First-principles data

Formula; Space group; Functional; Result
Ba₂BiSbO₆; C2/m, No. 12; DFT-r2SCAN; "unit cell volume 314.6 Å³; number of formula units Z 2"
Hf-Zr-Ni-Au compound HfZrNi₂Au; Cmmm, No. 65; PET-OMat-S (machine-learned potential); "unit cell volume 326.3 Å³; number of formula units Z 4"
SnBr2I2; C2/c; SevenNet-0+D3(BJ) (machine-learned potential); "unit cell volume 796.7 Å³; number of atoms in the cell 20"
Nb-V-Mo compound Nb₂V₃Mo₃; Pmm2, No. 25; DFT-PBE; "unit cell volume 123.8 Å³; number of formula units Z 1"
In₂AlGaNAs₃; Aem2, No. 39; DFT-r2SCAN; unit cell volume (32 atoms) 697.5 Å³
TmCuO2; R-3m; DFT-r2SCAN; "unit cell volume (hexagonal axes) 174.6 Å³; number of atoms in the cell 12"
barium rhenium nitride BaReN₃; Pbcm, No. 57; DFT-PBE; "unit cell volume 355.2 Å³; number of formula units Z 4"
potassium strontium nitride KSr₃N₆; P4/nmm, No. 129; r2SCAN+rVV10; "unit cell volume (20 atoms) 381.0 Å³; volume per atom 19.05 Å³"
Ba5Te3SSe; Cm; DFT-PBEsol; "unit cell volume 765.5 Å³; number of atoms in the cell 20; volume per atom 38.27 Å³"
IrPb; P63/mmc; DFT-PBEsol; unit cell volume (Z = 2) 82.88 Å³
yttrium silver germanide YAgGe₂; P4/mmm, No. 123; DFT-r2SCAN; "unit cell volume 79.28 Å³; number of atoms in the cell 4"
rubidium tin antimonide Rb₂SnSb₂; Ibam, No. 72; BEEF-vdW; "unit cell volume 923.4 Å³; number of formula units Z 4"
strontium lead hydride Sr₃PbH₂; Cmcm, No. 63; HISS; "unit cell volume (Z = 4) 658.8 Å³; volume per atom 27.45 Å³"
Sc3RuGa2AlGe2; Amm2; DFT-r2SCAN; unit cell volume (18 atoms) 312.3 Å³
Hf-Pd-Zn-Pb compound Hf₉PdZn₃Pb; Cmcm, No. 63; DFT-r2SCAN; unit cell volume (56 atoms) 1144 Å³
Ni-Cu compound NiCu₈; I4/mmm, No. 139; r2SCAN+rVV10; "unit cell volume 200.8 Å³; number of atoms in the cell 18"